DFT results

formula; symmetry; theory; mean interatomic distance between bromine and its 3 nearest neighbouring atoms [Å]; mean interatomic distance between iodine and its 3 nearest neighbouring atoms [Å]
Br₃IO₂Y₄; Cm, No. 8; r²SCAN+D3(BJ); 2.919; 3.122